formula	symmetry	functional	result
GdYAs2	R-3m	r²SCAN+rVV10	unit cell volume (hexagonal axes) 297.7 Å³; number of formula units Z 3
MoGa31Sn8Sb16Te8	No. 8	r²SCAN+rVV10	unit cell volume (Z = 2) 3712 Å³
K2HgSnTe4	No. 121	LDA	unit cell volume 498.0 Å³; number of atoms in the cell 16
Cs2SnBr3I3	No. 160	PBEsol	unit cell volume (hexagonal axes, Z = 3) 1069 Å³; volume per atom 39.59 Å³
Al4Mo6O15	No. 167	r²SCAN+U	unit cell volume (hexagonal axes, Z = 6) 1570 Å³
Ca2SnTe3	C2/m	r2SCAN	unit cell volume (12 atoms) 392.8 Å³
TlSe-type indium(II) telluride	-	r²SCAN+rVV10	unit cell volume (Z = 8) 512.8 Å³
InGa3Al2P6	No. 115	PET-OMat-S (machine-learned potential)	unit cell volume (12 atoms) 260.9 Å³; volume per atom 21.74 Å³
FePt2Cu	No. 139	r2SCAN	unit cell volume (8 atoms) 109.4 Å³; volume per atom 13.68 Å³
Ba2CaSnS4	No. 10	PET-MAD-S 1.6 (machine-learned potential)	unit cell volume 226.6 Å³; number of atoms in the cell 8
ZnAl2B6	No. 191	r2SCAN	unit cell volume 77.59 Å³; number of formula units Z 1
ScCrC2	No. 194	r2SCAN	unit cell volume (Z = 2) 83.28 Å³